With r2SCAN, we obtain for BrClH2O2Pb2 (Cm) a hole mass along the a-axis of 0.49 m_e, a hole effective mass along b of 3.3 m_e and an out-of-plane hole effective mass (⊥ ab) of 11 m_e.

Calculations on S6SnSr5 (C2/m) with r²SCAN+rVV10 yield a Sn 5s orbital occupancy per atom of 1.9, a centroid of the occupied Sn 5s PDOS (E_VBM = 0) of -4.90 eV, a Sn 5p orbital occupancy per atom of 1.6, a S 3p orbital occupancy per atom of 5.3 and a centroid of the occupied S 3p PDOS (E_VBM = 0) of -1.92 eV.

Calculations on Fd-3m C(110) on R-3m B6P(10-11) with r²SCAN+rVV10 with HSE06 band edges yield a CBO (C − B6P) of 2.74 eV.

Calculations on Ti5Mn7 (P-3m1) with r2SCAN yield a D_calc of 6.02 g/cm^3, a cohesive energy per atom of 3.93 eV atom⁻¹ and an electronic DOS g(E_F) of 0.65 per eV per atom.